{"compound": "Rb2Li2ThS4", "space_group": "C2/m", "method": "r2SCAN+rVV10", "energy above the hull (EAH) [meV atom⁻¹]": 0.0, "E_coh [eV/atom]": 4.43, "theoretical density [g cm⁻³]": 3.99, "formation energy with SOC [eV/atom]": -1.817}
{"compound": "C11H17ClO3Pd", "space_group": "P-1, No. 2", "method": "r2SCAN+rVV10", "energy above the hull (EAH) [meV atom⁻¹]": 153, "E_coh [eV/atom]": 4.50, "theoretical density [g cm⁻³]": 1.81}
{"compound": "K2NaPbF8", "space_group": "P2/m, No. 10", "method": "r2SCAN", "energy above the hull (EAH) [meV atom⁻¹]": 52, "E_coh [eV/atom]": 3.47, "theoretical density [g cm⁻³]": 3.95, "formation energy with SOC [eV/atom]": -2.394}
{"compound": "TlPbAlF6", "space_group": "Imma, No. 74", "method": "r2SCAN", "energy above the hull (EAH) [meV atom⁻¹]": 26, "E_coh [eV/atom]": 4.53, "theoretical density [g cm⁻³]": 6.31, "formation energy with SOC [eV/atom]": -2.936}
{"compound": "InAsS4", "space_group": "I-4, No. 82", "method": "r2SCAN+rVV10", "energy above the hull (EAH) [meV atom⁻¹]": 84, "E_coh [eV/atom]": 3.31, "theoretical density [g cm⁻³]": 3.48}
{"compound": "Li2CaNpBr8", "space_group": "P-1, No. 2", "method": "r2SCAN+rVV10", "energy above the hull (EAH) [meV atom⁻¹]": 42, "E_coh [eV/atom]": 3.66, "theoretical density [g cm⁻³]": 4.20, "formation energy with SOC [eV/atom]": -1.800}
{"compound": "Sr2FeF6", "space_group": "P2_1/c, No. 14", "method": "r2SCAN+U", "energy above the hull (EAH) [meV atom⁻¹]": 66, "theoretical density [g cm⁻³]": 4.24}
{"compound": "BaSrAg2S2F2", "space_group": "P4mm, No. 99", "method": "r2SCAN", "energy above the hull (EAH) [meV atom⁻¹]": 6, "E_coh [eV/atom]": 4.42, "theoretical density [g cm⁻³]": 5.64}
{"compound": "RbH3Te", "space_group": "Pnnm, No. 58", "method": "r2SCAN", "energy above the hull (EAH) [meV atom⁻¹]": 24, "E_coh [eV/atom]": 2.39, "theoretical density [g cm⁻³]": 3.32, "formation energy with SOC [eV/atom]": -0.384}
{"compound": "Mg2NiSbO6", "space_group": "P2_1/m, No. 11", "method": "r2SCAN+U", "energy above the hull (EAH) [meV atom⁻¹]": 128, "theoretical density [g cm⁻³]": 5.34, "formation energy with SOC [eV/atom]": -1.970}
{"compound": "sodium hexafluoroplumbate(IV) (Na2PbF6)", "space_group": "P4_2/mnm, No. 136", "method": "r2SCAN", "energy above the hull (EAH) [meV atom⁻¹]": 0.0, "E_coh [eV/atom]": 3.72, "theoretical density [g cm⁻³]": 4.53, "formation energy with SOC [eV/atom]": -2.545}
{"compound": "Cs4AgAuAs2", "space_group": "C2/m, No. 12", "method": "r2SCAN+rVV10", "energy above the hull (EAH) [meV atom⁻¹]": 0.0, "E_coh [eV/atom]": 2.59, "theoretical density [g cm⁻³]": 5.80, "formation energy with SOC [eV/atom]": -0.559}
{"compound": "P15H", "space_group": "P-1", "method": "r2SCAN+rVV10", "energy above the hull (EAH) [meV atom⁻¹]": 0.0, "E_coh [eV/atom]": 3.48, "theoretical density [g cm⁻³]": 2.35}
{"compound": "Cs2RbMgCl5", "space_group": "Immm, No. 71", "method": "r2SCAN+rVV10", "energy above the hull (EAH) [meV atom⁻¹]": 40, "E_coh [eV/atom]": 3.49, "theoretical density [g cm⁻³]": 3.16}
{"compound": "TlNiP3O9", "space_group": "R3, No. 146", "method": "r2SCAN+U", "energy above the hull (EAH) [meV atom⁻¹]": 0.0, "theoretical density [g cm⁻³]": 3.88, "formation energy with SOC [eV/atom]": -2.162}
{"compound": "Pb3GeSe4", "space_group": "R3m, No. 160", "method": "r2SCAN+rVV10", "energy above the hull (EAH) [meV atom⁻¹]": 24, "E_coh [eV/atom]": 3.56, "theoretical density [g cm⁻³]": 7.42, "formation energy with SOC [eV/atom]": -0.460}